Simulation summary

Within hybrid DFT (HSE06), CaLa4ON4 [Imm2] is found to have a computed min. direct gap of 1.54 eV, a mass per unit volume of 6.22 g/cm³ and an energy relative to competing phases of 31 meV/atom.